Calculated properties

r²SCAN+rVV10 predicts that cubic CdS(110) on top of BiScO3(010) has an interfacial work of separation of 0.684 J m-2, a minimum distance across the interface d_min of 2.18 Å and an interface dipole potential step ΔV of 0.657 eV.
DFT-r2SCAN gives Ca2CuAu3 [Fmmm] an electric field gradient (EFG) V_zz at copper nuclei of 4.86 ×10²¹ V/m², a η_Q(Cu) of 0.01, a modulus of the copper nuclear quadrupole coupling e²Qq/h of 25.8 MHz and a Cu NQR frequency ν_NQR (highest line) of 12.9 MHz.
DFT-r2SCAN gives ZnSiP [C2/m] an ε_2^inter(3 eV) of 9.5 and an ε_2^inter(5 eV) of 19.
r²SCAN + SOC predicts that conduction electrons in silver orthoborate [No. 167] has a peak τ-scaled power factor σS²/τ at room temperature of 3.2 ×10¹⁰ W/(m K² s), a peak τ-scaled power factor σS²/τ at 600 K of 8.8 ×10¹⁰ W/(m K² s) and a peak τ-scaled power factor σS²/τ at 900 K of 16 ×10¹⁰ W/(m K² s).
r²SCAN + SOC predicts that conduction electrons in Sr2CaWO6 [No. 225] has a peak τ-scaled power factor σS²/τ at room temperature of 30 ×10¹⁰ W/(m K² s), a peak τ-scaled power factor σS²/τ at 600 K of 60 ×10¹⁰ W/(m K² s) and a peak τ-scaled power factor σS²/τ at 900 K of 77 ×10¹⁰ W/(m K² s).
DFT-HSE06 predicts that the Na(i)-Zn(Si) associate in c-silicon has a (0/-1) acceptor level above the valence band of 0.28 eV and a (0/-1) acceptor level below the conduction band of 0.86 eV.
DFT-PBEsol gives SrCdCu2As2 [P-3m1] a theoretical bandgap energy of 0.00 eV.
r²SCAN+rVV10 gives Fm-3m TbAs(100) on Cmcm NiB(010) an interfacial work of separation of 1.69 J m-2, a minimum distance across the interface d_min of 2.57 Å and a Φ(film) − Φ(substrate) of -1.14 eV.
r²SCAN+rVV10 predicts that K2VP2S7 [No. 12] has a ΔH_f of -0.93 eV per atom.
DFT-r2SCAN gives CeIrGe3 [No. 107] an average QTAIM atomic volume of Ce of 20.9 Å3, an average QTAIM atomic volume of Ir of 23.2 Å3 and an average QTAIM atomic volume of Ge of 18.1 Å3.
MS2 predicts that indium niobate [No. 13] has an elastic modulus C33 of 283 GPa, an elastic modulus C44 of 66.1 GPa and an elastic modulus C66 of 56.5 GPa.
DFT-HSE06 predicts that the H(i)-V(Si) associate in hafnium silicate [No. 141] has a metastable (-1/-2) double acceptor level above the valence band of 2.50 eV, a metastable (-1/-2) double acceptor level below the conduction band of 4.74 eV, a metastable (-2/-3) triple acceptor level above the valence band of 2.64 eV and a metastable (-2/-3) triple acceptor level below the conduction band of 4.60 eV.
DFT-r2SCAN predicts that ZrTaFe2 [No. 225] has a cell volume per atom of 15.2 Å³ per atom.
DFT-HSE06 gives the (20-1) surface of monoclinic Y2O3 [C2/m] (ending in O over O and 2 Y, from the bulk band edges) an E_vac − E_VBM of 7.23 eV.
DFT-PBEsol gives Tc2CuIn8 [P4/mmm] a ΔH_f of 0.02 eV per atom.
r²SCAN+U, quasi-harmonic to first order gives Mg3NiO4 [No. 221] an orientation-averaged CLTE at room temperature calculated with r²SCAN+U of 10.4 ppm/K, a r2SCAN+U mean CLTE, 300 K to 1000 K of 12.49 ppm/K, an average Grüneisen parameter at room temperature (r2SCAN+U) of 1.58 and a thermal pressure coefficient (∂P/∂T)_V at room temperature (r2SCAN+U) of 5.33 MPa/K.